| Compound | Space group | System | Method | Remark | Result | lab value |
|---|---|---|---|---|---|---|
| Ca4CuZn3 | Pmm2 | - | DFT-r2SCAN | - | elastic constant (C11) 43.6 GPa; elastic constant (C12) 27.9 GPa; elastic constant (C13) 29.7 GPa; elastic constant (C22) 64.3 GPa; elastic constant (C23) 26.5 GPa; elastic constant (C33) 49.2 GPa | - |
| Cu4Pd3Ti2 | C2/m | - | DFT-r2SCAN | - | elastic constant (C44) 74.1 GPa; elastic constant (C55) 61.3 GPa; elastic constant (C66) 95.9 GPa; elastic constant (C15) 26.5 GPa; elastic constant (C25) 1.2 GPa; elastic constant (C35) -19.0 GPa | - |
| RhMg2Li3O6 | C2/m | - | DFT-r2SCAN | - | volume 9.1 Å³/atom | - |
| NiAs on Cd2SeTe(110) | - | - | r²SCAN with HSE06 band edges | this method failed a lab check: a barrier's change between two contacts on one III–V crystal; this method failed a lab check: a barrier's change between two nitrides or other such compounds on Si or Ge | electron barrier -0.12 eV; hole barrier 1.21 eV | - |
| orpiment (As2S3) | - | T/K = 300 | r²SCAN+rVV10 | - | cubic forces at classical thermal displacements percent of harmonic 16; four phonon percent of heat carrying phonons scattering 8; tunnelling percent of conductivity 4 | - |
| SnICl | Pnma | holes | HSE06+SOC | - | Seebeck coefficient at 600 K (doping 1e+18 per cm³) 738 μV/K; Seebeck coefficient at 600 K (doping 1e+19 per cm³) 540 μV/K; Seebeck coefficient at 600 K (doping 1e+20 per cm³) 342 μV/K; Seebeck coefficient at 600 K (doping 1e+21 per cm³) 150 μV/K | - |
| BaMn3(PO4)3 | Imma | - | r²SCAN+U | - | Curie Weiss temperature 79 K | - |
| URaKO4 | I4mm | - | r²SCAN+U | - | energy of formation -3.10 eV/atom | - |
| Mo5N4 | R-3m | spin-orbit: if heavy | DFT-r2SCAN | - | resistivity at 300 K of a square wire 8 nm wide in r2SCAN, with any correction for spin-orbit coupling 43.0 μΩ cm | - |
| B-Ta2O5 | - | - | r²SCAN+rVV10 | - | net moment 0.00 μB/atom | - |
| Sb2OSe2 | C2/m | - | r²SCAN+rVV10 | - | vibrational free energy (50 K) 32 meV/atom; vibrational free energy (100 K) 27 meV/atom; vibrational free energy (298 K) -30 meV/atom; vibrational free energy (600 K) -175 meV/atom; vibrational free energy (1000 K) -426 meV/atom | - |
| amorphous-SiO2/mostly crystalline HfO2 interface with an oxide layer of Al and Sc in a 50:50 ratio | - | - | DFT-r2SCAN | a learned potential made the glass | threshold shift -0.108 V; added thickness 2.035 Å; energy per cation from its crystalline oxide 0.355 eV | - |
| Pd2MnAs | Fm-3m | - | DFT-r2SCAN | - | energy of formation -0.35 eV/atom | - |
| Si | - | tin–vacancy pair (Sn_Si–V_Si) | DFT-HSE06 | - | net spin moment (charge +1) 1 μB; net spin moment (charge 0) 2 μB; net spin moment (charge -1) 1 μB; net spin moment (charge -2) 0 μB | - |
| Fm-3m Rb2PtCl6 (110)/F-43m SiGe (110) | - | - | r²SCAN+rVV10 | - | work of separation 0.674 J/m²; shortest distance across 2.12 Å; interface dipole 1.02 eV | - |
| Sc4In3Si | Pmm2 | - | DFT-r2SCAN | - | unscreened plasma energy of free electrons 3.12 eV; least unscreened plasma energy over polarisations 2.40 eV; lowest plasmon 13.11 eV; sunlight absorbed by an opaque piece 50 %; daylight through a 10 nm film 31 %; width of hyperbolic range 0.00 eV | - |
| I4/mmm In (101)/P63mc MgTe (10-10) | - | - | r²SCAN+rVV10 | this method failed a lab check: work of separation | work of separation 0.468 J/m² | - |
| interface of Si1−xGex (x = 0.96875) with Si1−xGex (x = 0.84375) grown on Si0.03125Ge0.96875(001) | - | - | HSE06+SOC | - | electron barrier from the first layer into the second 0.030 eV; hole barrier from the first layer into the second 0.080 eV; calculated first layer's gap 0.746 eV; calculated second layer's gap 0.856 eV | - |
| GeTe2F12 | Pnnm | T/K = 300 | r²SCAN+rVV10 | - | frequency below which heat is carried (50%) 31 cm-1; frequency below which heat is carried (90%) 308 cm-1 | - |
| Zn3Ni2Yb | P6/mmm | - | DFT-r2SCAN | - | volume 15.0 Å³/atom | - |
| Im-3m Fe(111) on Fm-3m LaMg3(111) | - | - | r²SCAN+rVV10 | - | work of separation 2.83 J/m²; shortest distance across 2.61 Å; contact potential 0.29 eV | - |
| β-HfNI | - | - | r²SCAN+rVV10 | - | mean phonon frequency (Hf) 150 cm-1; mean phonon frequency (N) 531 cm-1; mean phonon frequency (I) 108 cm-1 | - |
| amorphous Si30Ge29Se22S19 | - | - | r²SCAN+rVV10 | a learned potential made the glass | density 3.52 g/cm³ | - |
| Ag(NH3)2F·2NH3 | Pnna | - | r²SCAN+rVV10 | - | hole mass (along a) 0.50 m_e; hole mass (along b) 10 m_e; hole mass (along c) 21 m_e | - |
| Fe4MoTa | F-43m | - | DFT-r2SCAN | - | bulk modulus 204 GPa | - |
| Bi2PtNiO8 | P2/m | antimony on the bismuth site (Sb_Bi), 1 in every 4 substituted | TM | doubtful: it includes the strain energy of another functional's geometry | substitution energy -2.17 eV | - |
| BiCu2O3 | C2/m | - | r²SCAN+U | - | spin polarisation of current 100 % | - |
| kesterite Cu2ZnSiS4 | I-4 | - | DFT-r2SCAN | - | calculated band gap 2.06 eV | Cu2ZnSiS4 (α, orthorhombic): band gap = 3.04 eV |
| GaNi9Ti2 | P4/mmm | - | DFT-r2SCAN | - | resistivity times mean free path along worst axis 34.5 ×10⁻¹⁶ Ω m²; spin polarisation of current -3 % | - |
| In2RhEu | Cmcm | - | DFT-r2SCAN | - | field gradient Vzz (In) 7.53 ×10²¹ V/m²; field gradient's asymmetry (In) 0.33; quadrupole coupling size (In) 141 MHz; highest NQR line (In) 23.2 MHz | - |
| GdPd2Ge2 | I4/mmm | (103) surface, ending in Pd over Ge | DFT-r2SCAN | - | moment within spheres of topmost atoms (Gd) 7.13 μB | - |
| In4Pd2YCa | Amm2 | - | DFT-r2SCAN | - | electrons per atom (filled shells, Y 4d) 2.0; band centre from the Fermi level (filled shells, Y 4d) -2.32 eV; electrons per atom (filled shells, Pd 4d) 9.3; band centre from the Fermi level (filled shells, Pd 4d) -3.33 eV; electrons per atom (filled shells, In 5s) 1.1; band centre from the Fermi level (filled shells, In 5s) -5.89 eV | - |